First-principles data

1. RbMnIO6 in P312: DFT (r2SCAN) paramagnetic Curie–Weiss temperature -20 K
2. potassium uranate in I4/mmm, native O interstitial, in the growth regime where the defect forms most readily: r²SCAN with HSE06 band edges (remark: further charges may be stable) ΔH_f (E_F = E_VBM + E_g/2) 1.70 eV
3. Ba2GdPuO6 in Fm-3m: r²SCAN+U ΔE_hull 0.0 meV atom⁻¹, calculated density 7.62 g/cm^3
4. BaCaZn4As4 in Cmmm: DFT (r2SCAN) onset energy of strong light absorption (abs. coeff. 10/μm) 1.929 eV, R at 589 nm 39.92 %, 589 nm refractive index 4.359, imaginary part of the refractive index at 589 nm 0.553, 193 nm refractive index 1.086, imaginary part of the refractive index at 193 nm 2.362
5. barium yttrium oxide in Pnma: HSE06 with spin-orbit coupling where it matters, at 300 K HSE06 electron DOS mass 0.70 m_0
6. Ti3Ru4Ga in R-3m: DFT (r2SCAN) mean atoms-in-molecules (AIM) charge on Ti 1.45 e, mean atoms-in-molecules (AIM) charge on Ru -1.16 e, mean atoms-in-molecules (AIM) charge on Ga 0.27 e
7. Mn2MoGe in I4/mmm, double counting: fixed, bands: pbesol, kelvin: 600: PBEsol+DMFT at 600 K with a fixed double counting, paramagnetic gap in the paramagnetic DMFT spectral function 0.0 eV, largest screened local moment along one axis from paramagnetic DMFT 2.41 μB, maximum root-mean-square z component of the instantaneous local moment in DMFT 2.97 μB
8. amorphous Ge–S (27 at.% Ge and 73 at.% S): r²SCAN+rVV10 (remark: a learned potential made the glass; its conductivities tend to be high) minimum thermal conductivity κ_min at 300 K from the Cahill model 0.29 W m⁻¹ K⁻¹, Cahill-Pohl minimum thermal conductivity at high temperature 0.30 W m⁻¹ K⁻¹, longitudinal sound velocity 2.36 km s⁻¹, S-wave velocity 1.33 km s⁻¹
9. Ca7Pd3 in P63mc: DFT (r2SCAN) hyperbolic bandwidth 0.00 eV, mean imaginary part of the interband dielectric function from 800 to 2500 nm 35
10. CeAuPb in P6_3/mmc: hybrid DFT (HSE06) calculated VBM–CBM gap 0.0 eV
11. K2ErTmTe4 in P2/m: r²SCAN+rVV10 (remark: 4f levels left out) ΔE_hull 0.0 meV atom⁻¹, calculated density 5.62 g/cm^3, energy of formation including the spin-orbit interaction -1.619 eV/atom
12. Nb9WO25 in C2: r²SCAN+U total spin mag. moment incl. SO coupling 0.94 μB per formula unit
13. Sr2Y2Ge2O in I4/mmm: DFT (r2SCAN) electric field gradient (EFG) V_zz at germanium nuclei -2.52 ×10²¹ V/m², EFG asymmetry (Ge) 0.00, magnitude of the Ge quadrupole coupling constant 11.9 MHz, position of the highest-frequency peak in the germanium NQR spectrum 1.99 MHz, electric field gradient (EFG) V_zz at oxygen nuclei 1.61 ×10²¹ V/m², EFG asymmetry (O) 0.00
14. Y3IrPt2In3 in P-62m: DFT (r2SCAN) Y 4d PDOS per atom integrated over occupied states 2.0, occupied Y 4d band center relative to the Fermi level -2.61 eV, Ir 5d PDOS per atom integrated over occupied states 8.1, occupied Ir 5d band center relative to the Fermi level -2.36 eV, Pt 5d PDOS per atom integrated over occupied states 9.0, occupied Pt 5d band center relative to the Fermi level -3.39 eV
15. SrLaAgS3 in Cmcm: r²SCAN+rVV10 mean Bader basin volume V_Bader of Ag 19.5 Å3, mean Bader basin volume V_Bader of Sr 19.5 Å3, mean Bader basin volume V_Bader of La 20.4 Å3, mean Bader basin volume V_Bader of S 29.3 Å3
16. In3AsSe3(111) surface in Pmm2: r²SCAN+rVV10 E_surf 0.5 J/m²